Computed values

crystal, space group, theory, result
α-Zn2SiO4, -, r2SCAN+D3(BJ), cell volume V (hexagonal axes) 1551 Å³; number of atoms in the cell 126; volume per atom 12.31 Å³
trigonal Zn2CaBaGe2, "P-3m1, no. 164", AM05, cell volume V 142.1 Å³; number of formula units Z 1; volume per atom 23.68 Å³
tetragonal GaYAs2, "P-4m2, no. 115", PBEsol, cell volume V 110.9 Å³; number of atoms in the cell 4
cubic AlFe16Ti8Si7, "Fm-3m, no. 225", r2SCAN, cell volume V 1452 Å³; number of formula units Z 4; volume per atom 11.34 Å³
monoclinic SnCoBi2O6, "P21/c, no. 14", r2SCAN+U, cell volume V (Z = 2) 257.2 Å³
rhombohedral Ga4Mg5Au, "R-3m, no. 166", r2SCAN, cell volume V (hexagonal axes) 573.4 Å³; number of formula units Z 3; volume per atom 19.11 Å³
TaNb2CN2, Immm, LDA, cell volume V (12 atoms) 126.7 Å³; volume per atom 10.56 Å³
monoclinic Pd2Gd4Rb2O9, "C2/m, no. 12", r2SCAN, cell volume V 528.0 Å³; number of formula units Z 2; volume per atom 15.53 Å³
Fe2NiGa, F-43m, PBEsol, cell volume V 182.0 Å³; number of formula units Z 4
rhombohedral BiNaTe2, "R-3m, no. 166", rev-vdW-DF2, cell volume V (hexagonal axes) 403.6 Å³; number of atoms in the cell 12; volume per atom 33.64 Å³
tetragonal SnCs2Cl2At2, "I4/mmm, no. 139", r2SCAN+D3(BJ)-ATM, cell volume V 605.6 Å³; number of formula units Z 2
tetragonal AlAg2YH8, "I-4, no. 82", PBEsol, cell volume V (24 atoms) 235.8 Å³
cubic Pb3La4, "I-43d, no. 220", MACE-MPA-0 (machine-learned potential), cell volume V (28 atoms) 968.7 Å³; volume per atom 34.60 Å³
Hf2Co3Ni4, C2/m, SevenNet-l3i5 (machine-learned potential), cell volume V 230.0 Å³; number of formula units Z 2
cubic RhLi2H6, "Fm-3m, no. 225", r2SCAN, cell volume V (Z = 4) 264.6 Å³
tetragonal In4P2AsSb, "P-4m2, no. 115", PBE+D4, cell volume V 230.1 Å³; number of formula units Z 1